Computed values

PdTa₂O₆ in Immm by r2SCAN+rVV10 => unit cell volume 437.4 Å³, number of formula units Z 4, volume per atom 12.15 Å³
TeAsI in P3m1 by vdW-DF => conventional cell volume (Z = 1) 109.4 Å³
LiSi₂N₃ in Cc by r2SCAN => unit cell volume 228.2 Å³, number of formula units Z 4
La2S3 in C2/c by r2SCAN+D3(BJ) => unit cell volume (20 atoms) 619.2 Å³, volume per atom 30.96 Å³
CaAu₂P₄ in Fddd by r2SCAN => volume of the unit cell (Z = 8) 1208 Å³
Y₂Co₅P₂ in P4/mmm by LDA => cell volume V (Z = 1) 118.4 Å³
α-ZrNCl by rev-vdW-DF2 => cell volume V 118.8 Å³, number of atoms in the cell 6
RbTl₄Br₅ in Immm by rev-vdW-DF2 => conventional cell volume 748.4 Å³, number of atoms in the cell 20
Al₅InGa₂N₆As₂ in Imm2 by PET-OMat-S (machine-learned potential) => unit cell volume 452.6 Å³, number of atoms in the cell 32
Cs₂NaAuBr₆ in I4/mmm by r2SCAN+rVV10 => volume of the unit cell 680.6 Å³, number of formula units Z 2
Ca₆Al₂O in Fm3̄m by r2SCAN => cell volume 960.1 Å³, number of formula units Z 4
La₂ScSbTe₆ in Cm by LDA => unit-cell volume 675.2 Å³, number of formula units Z 2, volume per atom 33.76 Å³
ordered In₀.₇₅Ga₀.₂₅S in P3m1 by PBE+D3(BJ) => conventional cell volume 200.6 Å³, number of atoms in the cell 8, volume per atom 25.08 Å³
Sc₄Sb₂PTe in P4/mmm by r2SCAN => unit cell volume 190.3 Å³, number of atoms in the cell 8
PbSiO₄ in I4₁md by PBE => volume of the unit cell (Z = 4) 274.1 Å³, volume per atom 11.42 Å³
Zn₄S₃Se in Pm by Stillinger-Weber (force field) => cell volume 330.4 Å³, number of formula units Z 2
LaRu4Sb12 in Im-3 by r2SCAN => volume of the conventional unit cell (Z = 2) 814.0 Å³, volume per atom 23.94 Å³
beta-PtO₂ by PBEsol => cell volume 63.73 Å³, number of atoms in the cell 6
ordered Cd₀.₂Zn₀.₈O in Pca2₁ by r2SCAN => cell volume (40 atoms) 502.4 Å³, volume per atom 12.56 Å³
PtNi₂Si₆ in I4/mmm by PBEsol => cell volume 252.4 Å³, number of formula units Z 2
Ca₂PdAg in P4/mmm by r2SCAN => cell volume 93.12 Å³, number of atoms in the cell 4, volume per atom 23.28 Å³
Rh₁₀ZnCd in I4/mmm by r2SCAN => volume of the conventional unit cell 338.8 Å³, number of formula units Z 2
CaB₂F₈ in C2/m by LDA => volume of the unit cell 230.9 Å³, number of formula units Z 2
Ti5Al2C3 in R-3m by PET-OMat-S (machine-learned potential) => unit-cell volume (hexagonal axes) 397.9 Å³, number of atoms in the cell 30